## silicon-I, Sb_Si–Sb_Si
DFT-HSE06 results
binding energy of the complex (positive if bound) for Sb_Si¹⁺ + Sb_Si¹⁺ -> (Sb_Si-Sb_Si)²⁺: -0.56 eV
binding energy of the complex (positive if bound) for Sb_Si¹⁺ + Sb_Si¹⁺ + e⁻ -> (Sb_Si-Sb_Si)¹⁺: -0.30 eV
binding energy of the complex (positive if bound) for Sb_Si¹⁺ + Sb_Si¹⁺ + 2 e⁻ -> (Sb_Si-Sb_Si)⁰: -0.24 eV

## B20 manganese monosilicide in P2₁3, #198
DFT-r2SCAN results
mean imaginary relative permittivity ε″ due to interband transitions in the 800–2500 nm range: 31.0
mean absorption cross section per unit volume of a small sphere in water at wavelengths from 700 to 1350 nm: 5.5 μm² per μm³
mean absorption cross section per unit volume of a small sphere in water at wavelengths from 400 to 700 nm: 12.9 μm² per μm³

## LaY2Cu6 in P6/mmm
DFT-r2SCAN results
width of the energy range where the principal components of Re ε differ in sign: 0.00 eV
⟨ε2^inter⟩ (800–2500 nm): 44

## monoclinic monocalcium aluminate (CaAl₂O₄) in P2₁/m, #11, +1.6% biaxial strain parallel to (001)
DFT-PBEsol results
remark: without LO-TO splitting
ω_max(Γ): 689 cm^-1

## rhombohedral Sc₄Se₃S in R-3m, #166
DFT-r2SCAN results
theoretical density: 4.73 g/cm^3
energy relative to competing phases: 41 meV per atom
cohesive energy of the solid: 5.22 eV atom⁻¹
D(EF): 0.55 per eV per atom

## NaInSnSe4 in I-4
r2SCAN+rVV10 results
number of electrons in occupied 4p states per Se atom: 4.6
centre of gravity of the occupied Se 4p states with respect to the top of the valence band: -1.49 eV

## monoclinic iron chromium vanadium oxide (FeCrV₄O₁₂) in C2, #5
r2SCAN+U results
valence band effective density of states Nv at 300 K: 5.3e+20 cm⁻³
valence-band separation Ev1 − Ev2 within the VBM spin channel: 0.00 eV
ΔE to VB top of opposite spin: 1.39 eV

## MnFe7 in Im-3m
DFT-PBEsol results
density of states within about 0.2 eV of the Fermi energy: 1.105 states/eV per atom
electron spin polarization in an energy window around EF: 48.83 %
modulus of rigidity (Hill average): 105.8 GPa
Young's modulus (Voigt–Reuss–Hill average): 276.6 GPa
elastic constant C11: 324.7 GPa
elastic constant C12: 197.0 GPa

## beta-chromium(III) phosphate
DFT-HSE06 results
theoretical band gap: 4.32 eV

## orthorhombic Nd-Pt-Cu compound Nd₂PtCu in Amm2, #38
DFT-r2SCAN results
density of states within about 0.2 eV of the Fermi energy: 1.856 states/eV per atom
mean magnitude of the group velocity on the Fermi surface: 1.574 10⁵ m/s
electron spin polarization in an energy window around EF: 62.24 %
maximum atom-resolved spin moment: 3.007 μB

## tetragonal yttrium palladium bismuth arsenide (Y₂Pd₁₂BiAs) in I4/mmm, #139
DFT-r2SCAN results
theoretical density: 10.75 g/cm^3
mean NN distance: 2.745 Å
lattice parameter along the a axis: 8.036 Å
cell length c: 8.322 Å
average of the 12 shortest interatomic distances from the As site: 2.819 Å

## monoclinic TaSbO₅ in C2/c, #15, free carriers (electrons)
HSE06+SOC results
thermopower at 300 K for a doping level of 1e+18 cm⁻³: -510 μV/K
thermopower at 300 K for a doping level of 1e+19 cm⁻³: -314 μV/K
thermopower at 300 K for a doping level of 1e+20 cm⁻³: -136 μV/K
thermopower at 300 K for a doping level of 1e+21 cm⁻³: -45 μV/K

## orthorhombic Li₂NaAsO₄ in Pmn2₁, #31, 600 K
DFT-r2SCAN results
100 × F_cubic/F_harmonic at classical thermal displacements: 26
four-phonon scattering as a percentage of all scattering of heat-carrying phonons: 20
percentage of lattice thermal conductivity from wave-like tunnelling: 24

## trigonal TiNb₃C₂Ge₂ in P3m1, #156
rMS-RPBEl results
cell volume per atom: 14.1 A^3/atom

## RuRh4 in I4/m
DFT-r2SCAN results
reflectivity (450 nm): 77 %
reflectivity (550 nm): 81 %
reflectivity (633 nm): 81 %
reflectivity (650 nm): 82 %

## monoclinic MgB₁₂C₂ in C2/c, #15, free carriers (electrons)
r2SCAN+SOC results
thermopower at 900 K for a doping level of 1e+18 cm⁻³: -637 μV/K
thermopower at 900 K for a doping level of 1e+19 cm⁻³: -441 μV/K
thermopower at 900 K for a doping level of 1e+20 cm⁻³: -263 μV/K
thermopower at 900 K for a doping level of 1e+21 cm⁻³: -122 μV/K

## trigonal lead manganese oxide (PbMn₂O₆) in P-31m, #162
DFT-HSE06 results
phonon MFP at 50% of cumulative κL at 300 K from the HSE06 Boltzmann transport equation: 101.4 nm
4-phonon scattering normalised by total scattering for heat-transporting modes at 300 K (phonon Boltzmann equation, HSE06 hybrid DFT): 3.0 %

## monoclinic lanthanum iron carbide (La₃FeC₄) in C2/m, #12
DFT-r2SCAN results
magnetic moment per atom: 0.00 μB per atom

## Ba2AmTaO6 in R-3
DFT-r2SCAN results
Am magnetic moment: 5.36 μB

## triclinic Be₄Cd₂Se₃S₃ in P1, #1
PET-OMAD-S (machine-learned potential) results
modulus of rigidity (Hill average): 37.01 GPa
Young's modulus (Voigt–Reuss–Hill average): 94.70 GPa
νH: 0.280
longitudinal wave speed cL in a polycrystal: 5.207 km s⁻¹
isotropic aggregate VS: 2.880 km s⁻¹
elastic Debye temperature θD: 361.7 K

## SrSbSe2F in P4/nmm, electrons
HSE06+SOC results
thermopower at 300 K for a doping level of 1e+19 cm⁻³: -130 μV/K
thermopower at 300 K for a doping level of 1e+20 cm⁻³: -46 μV/K
thermopower at 300 K for a doping level of 1e+21 cm⁻³: -44 μV/K

## tetragonal Co-Pd-Zn compound CoPd₆Zn in P4/mmm, #123
DFT-r2SCAN results
reflectivity (450 nm): 62 %
reflectivity (550 nm): 65 %
reflectivity (633 nm): 69 %
reflectivity (650 nm): 69 %

## orthorhombic strontium vanadium oxide (SrV₂O₅) in Pmmn, #59, (010) surface, O-terminated, with V, O and SrO beneath
r2SCAN+U results
surface energy σ: 1.03 J/m2

## MgCdS2 in P-4m2, -2.4% biaxial strain in the (001) plane
TPSS results
cell volume per atom: 24.1 A^3/atom

## monoclinic cesium silver sulfide (CsAg₃S₂) in C2/m, #12
DFT-r2SCAN results
bulk-to-shear modulus ratio: 2.69
longitudinal speed of sound: 3.02 km s⁻¹
transverse speed of sound: 1.50 km s⁻¹
average sound velocity: 1.69 km s⁻¹
characteristic Debye temperature Θ: 173 K
minimal lattice thermal conductivity (k_min): 0.40 W/m·K

## monoclinic cadmium hafnium oxide (CdHf₂O₅) in Cc, #9, (010) surface
DFT-r2SCAN results
surface energy σ: 1.45 J/m2

## tetragonal yttrium technetium germanide (YTc₂Ge₂) in I4/mmm, #139
DFT-r2SCAN results
formation energy: -0.46 eV atom⁻¹

## monoclinic zinc manganite (ZnMn₂O₄) in Cm, #8
r2SCAN+U results
electron DOS effective mass: 2.5 m_e
conduction-band effective DOS at 300 K: 9.8e+19 cm⁻³
energy separation to the next conduction band of the same spin: 0.39 eV
hole effective mass: 2.5 m_e
hole DOS mass mdh: 3.6 m_e
valence band effective density of states Nv at 300 K: 1.7e+20 cm⁻³

## tetragonal cadmium hafnium nitride (CdHfN₂) in I4₁/amd, #141
TM results
effective mass of electrons: 0.21 m_e

## Sr3Hg3Sb4 in P2/m
DFT-r2SCAN results
cell volume per atom: 33.8 A^3/atom

## MgCd3O4 in Cmmm, Imma order
PBEsol+D3(BJ) results
remark: doubtful: it includes the strain energy of another functional's geometry
formation energy: -1.58 eV atom⁻¹

## C54-TiSi₂(111) contact on Si(001) with Sb_Si at the interface, 2D concentration of 1.12×10¹⁴ atoms per cm²
DFT-r2SCAN results
remark: an idealized interface; this method failed its lab check
n-type SBH modulation by the interfacial dopant, relative to the undoped contact: 0.00 eV